When trisodium oxybromide [Pm-3m] is calculated with r2SCAN, the unit-cell volume is 93.30 Å³ and the number of atoms in the cell is 5.
We ran PBE on FeRhAsBi [P3m1] (remark: not the ground state) and found that its unit-cell volume (Z = 1) is 73.78 Å³.
We ran r2SCAN on orthorhombic magnesium metasilicate perovskite and found that its unit-cell volume (20 atoms) is 162.2 Å³ and its volume per atom is 8.111 Å³.
We ran rVV10 on xenon [Im-3m] and found that its unit-cell volume (2 atoms) is 110.4 Å³.
When Zn2SnSiN4 [Pc] is calculated with MACE-MPA-0 (machine-learned potential), the unit-cell volume is 196.3 Å³ and the number of formula units Z is 2.
We ran r2SCAN+rVV10 on C16H32CoN2O16P4 [P-1] and found that its unit-cell volume (Z = 1) is 667.4 Å³.
We ran r2SCAN on Ti5HgPbB8 [P3m1] and found that its unit-cell volume is 169.2 Å³ and its number of formula units Z is 1.
We ran PBEsol on antiperovskite K3OCl and found that its unit-cell volume is 133.0 Å³, its number of atoms in the cell is 5 and its volume per atom is 26.60 Å³.
We ran HISS on α-titanium [P63/mmc] and found that its unit-cell volume (2 atoms) is 34.16 Å³.
When SrLaNi4P4 [P4/mmm] is calculated with r2SCAN, the unit-cell volume (Z = 1) is 164.3 Å³.
When Sc6NiTe2 [P-62m] is calculated with MACE-MPA-0 (machine-learned potential), the unit-cell volume is 196.3 Å³ and the number of formula units Z is 1.
We ran r2SCAN+rVV10 on rock-salt ZrC [Fm-3m] and found that its unit-cell volume (Z = 4) is 104.0 Å³ and its volume per atom is 13.00 Å³.
We ran r2SCAN on LiCuZnTe2 [Cm] and found that its unit-cell volume is 229.7 Å³ and its number of atoms in the cell is 10.
When HoAg2Si2 [I4/mmm] is calculated with PBEsol, the unit-cell volume (10 atoms) is 176.9 Å³ and the volume per atom is 17.69 Å³.
We ran r2SCAN on Ta7C [C2/m] and found that its unit-cell volume (32 atoms) is 530.6 Å³.
When Na2GaSb [Fm-3m] is calculated with r2SCAN, the unit-cell volume (16 atoms) is 393.3 Å³ and the volume per atom is 24.58 Å³.